crystal & symmetry & case & theory & remark & result & expt. \\
\hline
Ca-Mg-Ni-Ga compound Ca2MgNiGa6 & P-3m1 & - & DFT (r2SCAN) & - & interband ε2 (0.5 eV) 58; interband ε2 (0.75 eV) 47; interband ε2 (1 eV) 39; interband ε2 (1.25 eV) 33; interband ε2 (1.5 eV) 23; interband ε2 (2 eV) 15 & - \\
P41212 SiO2(100) on R-3m RbSmO2(10-14) & - & - & r2SCAN+rVV10 & - & shortest distance across 1.58 Å; interface dipole 3.54 eV & - \\
Zr4CoRh & I422 & - & DFT (r2SCAN) & - & shear modulus 26.6 GPa; Young's modulus 74.1 GPa; Poisson ratio 0.40; density 7.56 g/cm³; hydrostatic bulk modulus 116 GPa; universal anisotropy index 1.5 & - \\
cubic calcium fluoride & - & (111) face & DFT (r2SCAN) & - & surface ionization energy 8.51 eV & CaF2 (Fm-3m): surface ionisation energy 11.96 eV (printed as work function, Fermi energy plus half the gap) \\
Zr-W-Mo compound ZrW6Mo5 & Immm & - & DFT (r2SCAN) & - & plasma frequency 5.89 eV; rms Fermi velocity 7.15 ×10⁵ m/s; resistivity times mean free path 10.9 ×10⁻¹⁶ Ω m²; lowest plasma frequency 5.66 eV; highest plasma frequency 6.02 eV; resistivity times mean free path along best axis 10.4 ×10⁻¹⁶ Ω m² & - \\
Y2ZnTiO6 & R3 & at 300 K & DFT (r2SCAN) & - & frequency below which heat is carried (50%) 62 cm-1; frequency below which heat is carried (90%) 148 cm-1 & - \\
cerium uranium chloride CeUCl6 & P-6 & - & hybrid DFT (HSE06) & - & calculated band gap 2.54 eV & - \\
nickel palladium phosphide NiPdP & P-62m & - & DFT (r2SCAN) & - & interband ε2 (3 eV) 12; interband ε2 (5 eV) 6.9 & - \\
lithium silver bismuth chloride LiAg2BiCl6 & R3 & - & r2SCAN+D4 & - & mean electron effective mass 0.88 electron masses & - \\
manganese cobalt nickel germanide MnCoNiGe & F-43m & - & DFT (r2SCAN) & - & absorption of a small sphere in water (400 to 700 nm) 12 μm²/μm³; absorption of a small sphere in water (700 to 1350 nm) 10 μm²/μm³ & - \\
Zn4S2SeTe & Pm & -1.6% uniaxial strain along [100] & DFT (PBEsol) & doubtful & mean electronic relative permittivity 7.131; long-wavelength refractive index (mean over directions) 2.670 & - \\
Ba-La-Y-Ru compound BaLa2YRu & P4/mmm & 99Ru nuclear gamma resonance (NGR) spectrum & DFT (r2SCAN) & - & isomer shift against Ru metal (Ru) 0.21 mm/s; quadrupole coupling (Ru) -0.46 mm/s; field gradient Vzz (Ru) -5.97 ×10²¹ V/m²; field gradient's asymmetry (Ru) 0.00 & - \\
barium titanium fluoride BaTiF5 & C2/c & - & r2SCAN+U shifted to the HSE06 gap & - & refractive index at long wavelengths 1.45; electronic permittivity 2.12; refractive index at 589 nm 1.46; birefringence at long wavelengths 0.038; birefringence at 589 nm 0.040; Abbe number 70 & - \\
titanium tin oxide TiSn4O10 & P-1 & Cu_i center & the study of a defect in HSE06 (with r2SCAN's lattice and size correction) & - & defect's donor level by HSE06, below the conduction-band bottom 0.40 eV; defect's deepest level by HSE06, from the nearer band edge 1.06 eV & - \\
La3Te2S & P-3m1 & - & DFT (r2SCAN) & - & plasma energy (a) 3.5 eV; plasma energy (c) 4.0 eV & - \\
Ga7BN8 & Cm & N_i center & r2SCAN with HSE06 band edges & further charges may be stable & zero phonon line (electron capture at charge +1) 2.25 eV; relaxation energy (electron capture at charge +1) 0.78 eV; mean phonon energy (electron capture at charge +1) 88 meV; lower bound on the Huang Rhys factor (electron capture at charge +1) 8.8; classical barrier to nonradiative capture (electron capture at charge +1) 0.70 eV; emission peak if radiative (electron capture at charge +1) 1.47 eV & - \\
InAlAs2 & R3m & Mg on In's site & r2SCAN+rVV10 with HSE06 band edges & - & transition level above valence band (0/-1) 0.04 eV; transition level below conduction band (0/-1) 1.34 eV & - \\
Zn2Hg2Se3Te & P3m1 & on the lattice of Cd2Hg2Se3Te & DFT (PBEsol) & - & calculated band gap 0.00 eV & - \\
calcium nickel cobalt oxide Ca2NiCoO6 & I4/m & - & r2SCAN+U & - & interband ε2 (0.5 eV) 20; interband ε2 (0.75 eV) 16; interband ε2 (1 eV) 18; interband ε2 (1.25 eV) 14; interband ε2 (1.5 eV) 9.4; interband ε2 (2 eV) 11 & - \\
tetragonal InGaP2 (112) [zincblende (110)]/tetragonal copper indium diselenide (110), lattice match 2 & - & - & r2SCAN+rVV10 & not checked against measurements & valence offset (film less substrate) -0.49 eV; conduction offset (film less substrate) 0.87 eV & - \\
Fe-Co-Pt compound Fe2CoPt6 & Fmmm & - & r2SCAN + SOC & - & spin magnetisation 0.99 T & - \\
In3AsSe6 & P-1 & - & derived from AMSET without the carriers' screening of phonons (r2SCAN's bands fitted to HSE06's, with spin-orbit coupling), and from the phonons' Boltzmann equation (r2SCAN+rVV10) & - & peak figure of merit with electrons at 600 K for the lattice scaled from 300 K 0.54 & - \\
Ca-La-Y compound CaLa6Y5 & C2/m & - & DFT (r2SCAN) & - & cohesive energy 3.82 eV/atom; density 5.03 g/cm³ & - \\
rubidium indium bromide Rb3InBr4 & I4/mmm & - & r2SCAN+rVV10 & - & calculated band gap 2.84 eV & - \\
ordered BaS0.2Se0.8 & Immm & +2.4% strain along [010], no Poisson relaxation & DD-RSH-CAM & - & calculated smallest direct gap 3.639 eV & - \\
Cu-Ag-Pd compound CuAg2Pd & I4/mmm & - & hybrid DFT (HSE06) & doubtful & mean Fermi velocity 12.54 10⁵ m/s & - \\
cadmium mercury zinc telluride Cd3Hg2ZnTe6 & Cm & (001) in-plane biaxial strain of +1.5% & DFT (r2SCAN) & - & longest distance from Zn to its first shell of neighbours 2.738 Å; strain normal to the (001) plane -1.225 % & - \\
Na2Tl2IrO6 & C2/m & - & DFT (r2SCAN) & - & states at Fermi level with spin-orbit coupling 0.28 per eV per atom & - \\
Zr2Ni2GaBi & I-42d & - & DFT (r2SCAN) & - & energy above hull 0.0 meV/atom; cohesive energy 4.92 eV/atom; density 8.61 g/cm³; formation energy with spin-orbit coupling -0.601 eV/atom & - \\
Y-Hf-Co compound YHf2Co2 & I4/mmm & - & DFT (r2SCAN) & - & field gradient Vzz (Co) 0.48 ×10²¹ V/m²; field gradient's asymmetry (Co) 0.00; quadrupole coupling size (Co) 4.91 MHz; highest NQR line (Co) 1.05 MHz & - \\
Ca2MgFe(CO3)4 & P-1 & - & r2SCAN+U & - & vibrational free energy (50 K) 104 meV/atom; vibrational free energy (100 K) 103 meV/atom; vibrational free energy (200 K) 95 meV/atom; vibrational free energy (298 K) 81 meV/atom; vibrational free energy (600 K) 8 meV/atom; vibrational free energy (1000 K) -137 meV/atom & - \\
tetragonal niobium dioxide (101)/orthorhombic Si2CN4 (100) & - & - & r2SCAN+rVV10 with HSE06 band edges & - & valence offset (film less substrate) 0.823 eV; conduction offset (film less substrate) -3.43 eV & - \\